Task: estimate the r2SCAN with HSE06 band edges result for the GaSb(110)–Zr interface (remark: this method failed a lab check: a barrier's change between two contacts on one III–V crystal; this method failed a lab check: a barrier's change between two nitrides or other such compounds on Si or Ge).
Answer: electron injection barrier 0.40 eV and hole injection barrier 0.14 eV

Q: What does r2SCAN+rVV10 with HSE06 band edges give for TaB2(0001) [P6/mmm] on top of 4H SiC(0001)A (remark: this method failed a lab check: a barrier's change between two metals on one substrate)?
A: The electron injection barrier is 1.62 eV and the hole injection barrier is 1.52 eV.

Task: estimate the r2SCAN with HSE06 band edges result for the α-Ga2O3(0001)–Er5Ga3 interface (remark: this method failed its lab check; 4f levels left out).
Answer: electron injection barrier 0.26 eV and hole injection barrier 4.36 eV

Task: estimate the r2SCAN with hybrid band edges result for P2Zr2O9 on 4H-SiC (remark: a learned potential made the glass; this method failed a lab check: barrier for electrons).
Answer: electron tunneling barrier 1.89 eV

Q: What does r2SCAN+rVV10 with HSE06 band edges give for Ta2Se(001) [P4/nmm] on top of C(100) [Fd-3m] (remark: this method failed a lab check: a barrier's change between two metals on one substrate)?
A: The electron injection barrier is 3.76 eV and the hole injection barrier is 1.54 eV.